First-principles data

rhombohedral ScSb3Te6 (R-3m), Sc hopping between interstitial positions, ion charge: 3, path: the easiest / r²SCAN+rVV10 on a learned potential's paths / activation energy for migration: 1.08 eV
GeO2, S migration by the vacancy mechanism, α-quartz, on O's site, paired with a vacancy of O, charge 0 / HSE06 (remark: The program warned of excitonic_instability at the lowest form or on the highest hop, so an electronic state may not be the lowest; At the highest saddle the closed shell isn't the lowest electronic state; this method missed its lab check) / migration energy along the [0 0 1] direction: 3.69 eV
CdTe (F-43m), Cl migration by the interstitial mechanism, zinc-blende, charge +1 / HSE06 / energy barrier for three-dimensional migration: 0.66 eV
cubic scandium(III) oxide (Ia-3), Co hopping between interstitial positions, bixbyite, +3 charge state / HSE06 (remark: r2SCAN's barrier changed by -0.30 eV from the smaller supercell to the larger, so it may not be converged in the cell's size; At the highest saddle the closed shell isn't the lowest electronic state; If the spin changes on the way, to 2 unpaired electrons, the barrier in r2SCAN in the smaller cell could be as low as 2.16 eV; If the spin changes on the way, to 4 unpaired electrons, the barrier in r2SCAN could be as low as 2.07 eV; If the spin changes on the way, to 4 unpaired electrons, the barrier in HSE06 could be as low as 1.94 eV) / energy barrier for three-dimensional migration: 2.96 eV
ZrSiO4 (I41/amd), Cl migration by the interstitial mechanism, zircon-type, charge -1 / r2SCAN (remark: In r2SCAN a form with the displaced host atom further from the guest, or the host further rearranged, lies up to 0.5 eV below the lowest compact form) / migration energy along [0 0 1]: 0.06 eV / Em (3D, upper bound): 0.30 eV
HfSiO4, Ar migration by the interstitial mechanism, zircon-type, charge 0 / RPA+ on r²SCAN's orbitals (remark: In this method r2SCAN's two structures are level within 0.03 eV, so they probably aren't its own minimum and saddle, and its own barrier may be higher; this method missed its lab check) / migration energy along the [0 0 1] direction: 0.01 eV
brannerite-type MgV2O6 (C2/m), Mg migration by the vacancy mechanism, charge: 2, path: the easiest / HSE06 on a learned potential's paths / activation energy for migration: 1.08 eV
tetragonal CaCu2O4 (I41/a), O diffusion via vacancies, ion charge: -2, path: the easiest / r²SCAN on a learned potential's paths / activation energy for migration: 1.36 eV